At the HSE06+SOC level, defect chalcopyrite HgGa2Se4 (I-4) shows an intrinsic Seebeck coefficient at 900 K with DOS scattering of -988 μV K⁻¹.

At the r2SCAN+SOC level, orthorhombic Ag2GeSiTe4 (Fmm2) (remark: The undoped crystal's own electrons and holes change the coefficient by 10 μV/K or more up to 10¹⁸ per cm³ at 300 K, up to 10¹⁹ at 600 K and up to 10²⁰ at 900 K, and the second set's often at heavier doping and lower temperature too. Those values, of which some even have their sign reversed, hang on the gap, and on giving electrons and holes the same relaxation time. r2SCAN usually makes a gap too narrow. HSE06 gives these bands a gap of 0.41 eV) shows an intrinsic Seebeck coefficient at room temperature with DOS scattering of -165 μV K⁻¹, an intrinsic Seebeck coefficient at 600 K with DOS scattering of -126 μV K⁻¹ and an intrinsic Seebeck coefficient at 900 K with DOS scattering of -106 μV K⁻¹.

At the r2SCAN+SOC level, hexagonal antiperovskite Ba3SbN (P63/mmc) (remark: The undoped crystal's own electrons and holes change the coefficient by 10 μV/K or more up to 10¹⁸ per cm³ at 900 K, and the second set's often at heavier doping and lower temperature too. Those values hang on the gap, and on giving electrons and holes the same relaxation time. r2SCAN usually makes a gap too narrow. HSE06 gives these bands a gap of 1.30 eV) shows an intrinsic Seebeck coefficient at 600 K with DOS scattering of 517 μV K⁻¹ and an intrinsic Seebeck coefficient at 900 K with DOS scattering of 305 μV K⁻¹.

At the r2SCAN+SOC level, tetragonal BaScSe2F (P4/mmm) shows an intrinsic Seebeck coefficient at 600 K with DOS scattering of -153 μV K⁻¹ and an intrinsic Seebeck coefficient at 900 K with DOS scattering of -181 μV K⁻¹.

At the HSE06+SOC level, Ge4TeSe3 (R3m) shows an intrinsic Seebeck coefficient at room temperature with DOS scattering of -207 μV K⁻¹, an intrinsic Seebeck coefficient at 600 K with DOS scattering of -104 μV K⁻¹ and an intrinsic Seebeck coefficient at 900 K with DOS scattering of -76 μV K⁻¹.

According to r2SCAN+SOC, orthorhombic BaAsF (Cmcm) (remark: The undoped crystal's own electrons and holes change the coefficient by 10 μV/K or more up to 10²⁰ per cm³ at 300 K, up to 10²¹ at 600 K and up to 10²¹ at 900 K, and the second set's often at heavier doping and lower temperature too. Those values, of which some even have their sign reversed, hang on the overlap, and on giving electrons and holes the same relaxation time. r2SCAN can close a real gap. HSE06 gives these bands no gap) has an intrinsic Seebeck coefficient at room temperature with DOS scattering of -9 μV K⁻¹, an intrinsic Seebeck coefficient at 600 K with DOS scattering of -15 μV K⁻¹ and an intrinsic Seebeck coefficient at 900 K with DOS scattering of -21 μV K⁻¹.

At the HSE06+SOC level, tetragonal CaRu2As2 (I4/mmm) shows an intrinsic Seebeck coefficient at room temperature with DOS scattering of -2 μV K⁻¹, an intrinsic Seebeck coefficient at 600 K with DOS scattering of -4 μV K⁻¹ and an intrinsic Seebeck coefficient at 900 K with DOS scattering of -7 μV K⁻¹.

According to r2SCAN+SOC, orthorhombic HgCd2SeS2 (Cmc21) (remark: The undoped crystal's own electrons and holes change the coefficient by 10 μV/K or more up to 10¹⁸ per cm³ at 900 K, and the second set's often at heavier doping and lower temperature too. Those values hang on the gap, and on giving electrons and holes the same relaxation time. r2SCAN usually makes a gap too narrow. HSE06 gives these bands a gap of 1.34 eV) has an intrinsic Seebeck coefficient at 600 K with DOS scattering of -672 μV K⁻¹ and an intrinsic Seebeck coefficient at 900 K with DOS scattering of -436 μV K⁻¹.

At the r2SCAN+SOC level, cubic Y2Pt2O7 (Fd-3m) (remark: The holes are so heavy that they may hop rather than move in bands, which the calculation assumes) shows an intrinsic Seebeck coefficient at 900 K with DOS scattering of -954 μV K⁻¹.

At the HSE06+SOC level, Bi2PdO4 (P4/ncc) shows an intrinsic Seebeck coefficient at 900 K with DOS scattering of -411 μV K⁻¹.

At the HSE06+SOC level, LaCuSi (P63/mmc) shows an intrinsic Seebeck coefficient at 600 K with DOS scattering of 41 μV K⁻¹ and an intrinsic Seebeck coefficient at 900 K with DOS scattering of 46 μV K⁻¹.

At the HSE06+SOC level, In4P6N12S (Cm) shows an intrinsic Seebeck coefficient at 900 K with DOS scattering of -250 μV K⁻¹.

According to r2SCAN+SOC, cubic In3AlAs4 (P-43m) (remark: The undoped crystal's own electrons and holes change the coefficient by 10 μV/K or more up to 10¹⁸ per cm³ at 900 K, and the second set's often at heavier doping and lower temperature too. Those values hang on the gap, and on giving electrons and holes the same relaxation time. r2SCAN usually makes a gap too narrow. HSE06 gives these bands a gap of 0.93 eV) has an intrinsic Seebeck coefficient at 600 K with DOS scattering of -516 μV K⁻¹ and an intrinsic Seebeck coefficient at 900 K with DOS scattering of -328 μV K⁻¹.

At the r2SCAN+SOC level, monoclinic SnGeS3 (P21/c) shows an intrinsic Seebeck coefficient at 900 K with DOS scattering of 649 μV K⁻¹.

At the r2SCAN+SOC level, spinel MgSc2Se4 shows an intrinsic Seebeck coefficient at 900 K with DOS scattering of -414 μV K⁻¹.

According to HSE06+SOC, SnGeTe2 (R3m) has an intrinsic Seebeck coefficient at 600 K with DOS scattering of 39 μV K⁻¹ and an intrinsic Seebeck coefficient at 900 K with DOS scattering of 35 μV K⁻¹.